Fr₂KMo₃F₁₂ (No. 166); r2SCAN+U; calculated bandgap energy: 3.47 eV
Y₂Cr₃O₁₂ (No. 2); hybrid DFT (HSE06); calculated bandgap energy: 3.30 eV
C₁₂H₁₄CoF₂N₂O₈ (No. 12); r2SCAN+rVV10; calculated bandgap energy: 1.73 eV
ZrTiSnS₆ (No. 146); HSE06+D3; calculated bandgap energy: 1.27 eV
Y₂PTe (No. 166), (112̄0) surface plane, film 6.1 angstroms in thickness; hybrid DFT (HSE06); calculated bandgap energy: 0.00 eV
TaWS₄ (No. 59); r2SCAN+D3(BJ)+SOC; calculated bandgap energy: 0.00 eV
Hg₃As₂Br₂ (No. 2); hybrid DFT (HSE06); calculated bandgap energy: 1.45 eV
FeSi₃P₅ (No. 194); r2SCAN+rVV10; calculated bandgap energy: 0.00 eV